1. ordered InP₀.₂As₀.₈ (No. 8): SevenNet-l3i5 (machine-learned potential) volume of the conventional unit cell 580.4 Å³, number of atoms in the cell 20
2. Ti₂Nb₂Si₃Pd (No. 47): PET-OMAD-S (machine-learned potential) unit-cell volume 118.2 Å³, number of formula units Z 1, volume per atom 14.78 Å³
3. Zr₄PtNi intermetallic (No. 123): PBEsol unit cell volume (Z = 1) 112.3 Å³, volume per atom 18.72 Å³
4. GeInSbTe₄ (No. 119): PET-OMat-S (machine-learned potential) unit cell volume 451.2 Å³, number of atoms in the cell 14
5. YIrAl₆ intermetallic (No. 123): SevenNet-0 (machine-learned potential) conventional cell volume (Z = 1) 151.7 Å³, volume per atom 18.96 Å³
6. As₂Te₃ (No. 62): r²SCAN+D3(BJ) volume of the conventional unit cell 613.6 Å³, number of formula units Z 4
7. lead sulfide Pb₂S₃ (No. 166): SCAN+rVV10 cell volume V (hexagonal axes, 15 atoms) 365.3 Å³, volume per atom 24.35 Å³
8. Mg₁₂Zn₂AlGa intermetallic (No. 123): PBEsol cell volume V 320.0 Å³, number of formula units Z 1